Computed values

Task: estimate the r²SCAN result for Fe<sub>4</sub>Co<sub>3</sub>PtB<sub>4</sub> in Amm2.
Answer: unit cell volume (24 atoms) 226.6 Å³